Computed values

Y₅Al₂Te in I4/mcm, no. 140; r²SCAN (remark: metallic, and in good metals electrons carry most of the heat); B/G ratio 2.11; longitudinal sound velocity 4.34 km s⁻¹; shear wave velocity 2.34 km s⁻¹; average elastic wave velocity vm 2.61 km s⁻¹; Debye temperature 258 K; κph,min 0.55 W/m-K
C₆H₁₂F₆O₈S₄Sr in C2/c, no. 15; r²SCAN+rVV10; B/G ratio 1.76; longitudinal sound velocity 3.49 km s⁻¹; shear wave velocity 1.98 km s⁻¹; average elastic wave velocity vm 2.20 km s⁻¹; Debye temperature 294 K; κph,min 0.83 W/m-K
Zr₄Sb₃ in I4̄3d, no. 220; r²SCAN (remark: metallic, and in good metals electrons carry most of the heat); B/G ratio 1.86; longitudinal sound velocity 5.03 km s⁻¹; shear wave velocity 2.82 km s⁻¹; average elastic wave velocity vm 3.14 km s⁻¹; Debye temperature 328 K; κph,min 0.73 W/m-K
SrMoF₅ in C2/c, no. 15; r²SCAN+U; B/G ratio 2.99; longitudinal sound velocity 5.08 km s⁻¹; shear wave velocity 2.44 km s⁻¹; average elastic wave velocity vm 2.75 km s⁻¹; Debye temperature 315 K; κph,min 0.82 W/m-K
BaSr3Ag in Pm-3m; r²SCAN (remark: metallic, and in good metals electrons carry most of the heat); B/G ratio 1.77; longitudinal sound velocity 2.90 km s⁻¹; shear wave velocity 1.65 km s⁻¹; average elastic wave velocity vm 1.83 km s⁻¹; Debye temperature 147 K; κph,min 0.25 W/m-K
SrCaPd₂Ga₂ in P3̄m1, no. 164; r²SCAN (remark: metallic, and in good metals electrons carry most of the heat); B/G ratio 3.68; longitudinal sound velocity 3.54 km s⁻¹; shear wave velocity 1.58 km s⁻¹; average elastic wave velocity vm 1.79 km s⁻¹; Debye temperature 187 K; κph,min 0.46 W/m-K
LaNiCu₂ in P1̄, no. 2; r²SCAN (remark: metallic, and in good metals electrons carry most of the heat); B/G ratio 3.35; longitudinal sound velocity 4.03 km s⁻¹; shear wave velocity 1.86 km s⁻¹; average elastic wave velocity vm 2.10 km s⁻¹; Debye temperature 243 K; κph,min 0.65 W/m-K
Sc₂IrCuAl₄ in Amm2, no. 38; r²SCAN (remark: metallic, and in good metals electrons carry most of the heat); B/G ratio 1.69; longitudinal sound velocity 6.08 km s⁻¹; shear wave velocity 3.50 km s⁻¹; average elastic wave velocity vm 3.89 km s⁻¹; Debye temperature 452 K; κph,min 1.1 W/m-K
UBN in Cmcm, no. 63; r²SCAN (remark: metallic, and in good metals electrons carry most of the heat); B/G ratio 1.31; longitudinal sound velocity 5.61 km s⁻¹; shear wave velocity 3.45 km s⁻¹; average elastic wave velocity vm 3.81 km s⁻¹; Debye temperature 496 K; κph,min 1.3 W/m-K
NaNpO₂(OH)₂ in P2₁2₁2₁, no. 19; r²SCAN; B/G ratio 1.98; longitudinal sound velocity 3.92 km s⁻¹; shear wave velocity 2.15 km s⁻¹; average elastic wave velocity vm 2.40 km s⁻¹; Debye temperature 319 K; κph,min 0.91 W/m-K
Ta₄AlC₂S in P6̄m2, no. 187; r²SCAN (remark: metallic, and in good metals electrons carry most of the heat); B/G ratio 1.69; longitudinal sound velocity 5.55 km s⁻¹; shear wave velocity 3.19 km s⁻¹; average elastic wave velocity vm 3.54 km s⁻¹; Debye temperature 438 K; κph,min 1.1 W/m-K
MnBO₃ in P1̄, no. 2; r²SCAN+U; B/G ratio 2.04; longitudinal sound velocity 8.10 km s⁻¹; shear wave velocity 4.41 km s⁻¹; average elastic wave velocity vm 4.92 km s⁻¹; Debye temperature 701 K; κph,min 2.2 W/m-K
InSbS2 in R-3m; r²SCAN+rVV10 (remark: metallic, and in good metals electrons carry most of the heat); B/G ratio 3.53; longitudinal sound velocity 4.27 km s⁻¹; shear wave velocity 1.94 km s⁻¹; average elastic wave velocity vm 2.18 km s⁻¹; Debye temperature 223 K; κph,min 0.54 W/m-K
MnTiSnO₆ in P4₂nm, no. 102; r²SCAN+U; B/G ratio 2.00; longitudinal sound velocity 8.26 km s⁻¹; shear wave velocity 4.52 km s⁻¹; average elastic wave velocity vm 5.04 km s⁻¹; Debye temperature 683 K; κph,min 2.0 W/m-K
Co₂VO₃(PO₄) in Cm, no. 8; r²SCAN+U; B/G ratio 2.82; longitudinal sound velocity 6.75 km s⁻¹; shear wave velocity 3.31 km s⁻¹; average elastic wave velocity vm 3.72 km s⁻¹; Debye temperature 492 K; κph,min 1.5 W/m-K
Ba₂MgO₃ in C2/c, no. 15; r²SCAN; B/G ratio 2.16; longitudinal sound velocity 4.81 km s⁻¹; shear wave velocity 2.58 km s⁻¹; average elastic wave velocity vm 2.88 km s⁻¹; Debye temperature 329 K; κph,min 0.82 W/m-K